GFN1-xTB (tight binding) gives CoNi2Si6 [P-3m1] a unit cell volume (Z = 1) of 129.8 Å³. DFT (r2SCAN) predicts that Be$_2$LaN$_2$ [#140] has a conventional cell volume (Z = 4) of 237.4 Å³ and a volume per atom of 11.87 Å³. DFT-PBEsol predicts that VNbB [#139] has a cell volume (Z = 4) of 141.6 Å³. DFT (r2SCAN) gives NdBa$_2$SbO$_6$ [#148] a cell volume (hexagonal axes) of 474.9 Å³ and a number of atoms in the cell of 30.